Calculated properties

hexagonal Al3TaN4 [P63mc], (20-23) face by r2SCAN (remark: may be polar) → surface formation energy 2.28 J/m²
Sb2O(SO4)2 [C2/c], (100) surface by r2SCAN → surface formation energy 0.18 J/m²
trigonal In3PSb2 [P-3m1], (11-20) face, 4.0 Å thick by HISS (remark: doubtful: it includes the strain energy of another functional's geometry) → surface formation energy 0.19 J/m²
monoclinic SrCeI4 [C2/c], (1 1 -1) face, top layer a half layer of I, then I by r2SCAN → surface formation energy 0.21 J/m²
hexagonal RhZn2Ga [P63/mmc], (0001) face, 7.9 Å thick by TM (remark: doubtful: it includes the strain energy of another functional's geometry) → surface formation energy 1.41 J/m²
monoclinic Fe8Co2Si [C2/m], (1 0 0) face by r2SCAN → surface formation energy 2.46 J/m²
orthorhombic CoPt2Cu4 [Immm], (1 0 0) face, 6.7 Å thick by PBEsol → surface formation energy 2.08 J/m²
monoclinic Cs2Mg3SnP4 [Cm], (1 0 0) face by r2SCAN (remark: may be polar) → surface formation energy 0.37 J/m²
orthorhombic HfSnO4 [Cmmm], (0 1 0) face, top layer O, then HfSnO2 by r2SCAN → surface formation energy 1.39 J/m²
YBi15O24 [Pm], (112) surface by r2SCAN+rVV10 → surface formation energy 0.68 J/m²
KHf4Nb2N9 [P2/m], (211) surface by r2SCAN → surface formation energy 1.01 J/m²
tetragonal Ba3Sc2O6 [I4/mmm], (0 0 1) face by r2SCAN → surface formation energy 0.56 J/m²